Computed values

Task: estimate the MACE-MPA-0+D3(BJ) (machine-learned potential) result for Sr2KTl3O4 (Cm).
Answer: unit cell volume 421.7 Å³ and number of formula units Z 2

Task: estimate the r2SCAN meta-GGA result for CsSi$_2$BO$_6$ (P1).
Answer: unit-cell volume 134.6 Å³ and number of formula units Z 1

Task: estimate the r2SCAN meta-GGA result for zinc diphosphide (ZnP$_2$) (Pna2$_1$).
Answer: unit-cell volume (12 atoms) 235.9 Å³

Task: estimate the r2SCAN meta-GGA result for Y$_5$NbN$_6$ (C2/m).
Answer: cell volume (24 atoms) 328.8 Å³

Task: estimate the r2SCAN meta-GGA result for ScPtAl (Pnma).
Answer: volume of the unit cell (Z = 4) 209.6 Å³ and volume per atom 17.47 Å³

Q: What does r2SCAN meta-GGA give for Ta$_2$Pd$_9$Sn (P4/mmm)?
A: The cell volume is 186.6 Å³ and the number of formula units Z is 1.

Q: What does r2SCAN meta-GGA give for TiSi$_5$O$_{12}$ (I222)?
A: The unit-cell volume (36 atoms) is 488.9 Å³.

Task: estimate the MACE-MPA-0 (machine-learned potential) result for Sr2ZrMnO6 (Fm-3m) (remark: not the ground state).
Answer: volume of the unit cell 515.6 Å³, number of atoms in the cell 40 and volume per atom 12.89 Å³

Task: estimate the r2SCAN meta-GGA result for Rb$_3$VO(CO$_3$)(O$_2$)$_2$ (Cm).
Answer: unit cell volume 431.1 Å³ and number of atoms in the cell 26

Q: What does r2SCAN meta-GGA give for LiTlMgTe$_2$ (Pmm2)?
A: The cell volume is 306.3 Å³, the number of atoms in the cell is 10 and the volume per atom is 30.63 Å³.

Task: estimate the MACE-MPA-0 (machine-learned potential) result for YAlCO (R$\bar{3}$m).
Answer: conventional cell volume (hexagonal axes) 325.9 Å³ and number of formula units Z 6

Task: estimate the r2SCAN meta-GGA result for TaIBr4 (Pmmn).
Answer: volume of the unit cell (12 atoms) 502.9 Å³

Task: estimate the GGA-PBEsol result for Ba$_2$ZnTeO$_6$ (Fm$\bar{3}$m).
Answer: unit cell volume 539.9 Å³ and number of formula units Z 4

Task: estimate the PET-OMat-S (machine-learned potential) result for L12 scandium trialuminide.
Answer: conventional cell volume 69.18 Å³ and number of formula units Z 1

Task: estimate the r2SCAN meta-GGA result for Co$_3$NiAg$_4$Cu$_8$ (P3m1).
Answer: volume of the unit cell 207.6 Å³ and number of atoms in the cell 16

Q: What does GGA-PBEsol give for ZrWC (Fmmm)?
A: The unit cell volume is 310.9 Å³, the number of atoms in the cell is 24 and the volume per atom is 12.96 Å³.

Task: estimate the DFT-LDA result for In$_3$NSb$_2$ (Immm).
Answer: volume of the unit cell 268.3 Å³, number of formula units Z 2 and volume per atom 22.36 Å³

Task: estimate the r2SCAN meta-GGA result for TaV$_3$C (Pnma).
Answer: cell volume (Z = 4) 242.4 Å³

Task: estimate the PBE+D3(BJ) result for Sn$_2$SSe$_3$ (P$\bar{3}$m1).
Answer: conventional cell volume 283.5 Å³ and number of atoms in the cell 12

Q: What does GGA-PBEsol give for CuGaSTe (Pmm2)?
A: The conventional cell volume is 89.84 Å³ and the number of atoms in the cell is 4.

Q: What does r2SCAN meta-GGA give for Sc$_7$Pd$_2$Se$_2$ (Imm2)?
A: The unit cell volume is 455.4 Å³, the number of atoms in the cell is 22 and the volume per atom is 20.70 Å³.

Q: What does PET-OMAD-S (machine-learned potential) give for Cu$_2$HgSnSe$_2$Te$_2$ (C2)?
A: The unit cell volume is 427.7 Å³ and the number of atoms in the cell is 16.

Q: What does r2SCAN meta-GGA give for Mn2GeO6 (P21)?
A: The volume of the conventional unit cell (Z = 2) is 166.3 Å³ and the volume per atom is 9.240 Å³.

Q: What does HSE06 hybrid DFT give for Li$_3$CaNbO$_5$ (P1)?
A: The cell volume V is 110.9 Å³ and the number of atoms in the cell is 10.

Task: estimate the r2SCAN meta-GGA result for Ti2MoZn (P4/mmm).
Answer: unit cell volume 61.52 Å³ and number of formula units Z 1

Task: estimate the HSE06 hybrid DFT result for ZrIr6Al (P4/mmm).
Answer: unit cell volume 116.9 Å³, number of atoms in the cell 8 and volume per atom 14.61 Å³

Q: What does HSE06 hybrid DFT give for MgZnCd2S2Se2 (Pm)?
A: The unit cell volume is 200.0 Å³ and the number of formula units Z is 1.

Q: What does r2SCAN meta-GGA give for silver gallium selenide (AgGaSe$_2$) (Ama2)?
A: The unit cell volume (32 atoms) is 804.9 Å³.

Task: estimate the HISS result for Hg$_2$TiSe$_2$S$_2$ (Fmm2).
Answer: cell volume 761.3 Å³ and number of atoms in the cell 28

Task: estimate the rVV10 result for C20H12As4S4 (C2/c).
Answer: volume of the conventional unit cell 2158 Å³ and number of atoms in the cell 160

Q: What does r2SCAN meta-GGA give for Cd$_4$Be$_3$S$_6$Se (R3m)?
A: The unit cell volume (hexagonal axes, Z = 3) is 877.5 Å³.

Task: estimate the GGA-PBEsol result for BaZnIn (C2/m).
Answer: conventional cell volume 331.4 Å³, number of atoms in the cell 12 and volume per atom 27.62 Å³